We ran r2SCAN meta-GGA on tetragonal Al5NaP4Te2 in I-4m2, #119 and found that its density is 3.16 g/cm³, its energy above competing phases is 43 meV/atom and its cohesive energy is 3.83 eV/atom.
We ran r2SCAN+rVV10 on monoclinic Cs2NpO2S2 in C2/m, #12 and found that its energy above hull is 47 meV/atom, its cohesive energy is 4.82 eV/atom, its density is 5.31 g/cm³ and its formation energy with spin-orbit coupling is -2.225 eV/atom.
We ran r2SCAN+rVV10 on I-42d ZnGeP2(110) on I-42d ZnSiAs2(110) and found that its work of separation is 1.97 J/m², its shortest distance across is 2.26 Å and its interface dipole is 0.12 eV.
We ran r2SCAN with HSE06 band edges on Bi vacancy in α-Bi2O3 in P21/c (site 4e at 0.02 0.18 0.36, in the growth that favours it most) (remark: further charges may be stable) and found that its formation energy with Fermi level at valence band top (charge -3) is 6.25 eV.
When LaRh2GaSn in P4/nmm is calculated with r2SCAN meta-GGA, the absorption of a small sphere in water (400 to 700 nm) is 19 μm²/μm³ and the absorption of a small sphere in water (700 to 1350 nm) is 7.3 μm²/μm³.
We ran HSE06 hybrid DFT on cubic RuRhAl2 intermetallic in Fm-3m, #225 and found that its calculated band gap is 0.0 eV.
When BaCuBi in P63/mmc is calculated with r2SCAN+rVV10, the states at the Fermi level is 0.036 per eV per atom.
When In4AlP2As3 in Cm is calculated with rMS-RPBEl, the mean electron effective mass is 0.05 electron masses.
We ran r2SCAN meta-GGA on Ca4PBiO in I4mm and found that its mean electron effective mass is 0.28 electron masses.
We ran r2SCAN meta-GGA on monoclinic La2NiGa intermetallic in P21/m, #11 and found that its absorption of a small sphere in water (400 to 700 nm) is 18 μm²/μm³ and its absorption of a small sphere in water (700 to 1350 nm) is 5.0 μm²/μm³.
We ran PET-OMat-S (machine-learned potential) on Ta2GaSi in P63/mmc and found that its formation energy is 0.0 eV per atom.
We ran r2SCAN meta-GGA on monoclinic TaPd8Al2 intermetallic in C2/m, #12 and found that its quadrupole coupling size (Al) is 4.27 MHz and its highest NQR line (Al) is 1.17 MHz.